Computed values

## Cu0.25Ag0.75AlTe2 (I-42d), randomly mixed alloy
DFT-HSE06 results
bandgap to the lowest conduction state at the zone-edge wave vector (0.5, 0.5, 0): 2.52 eV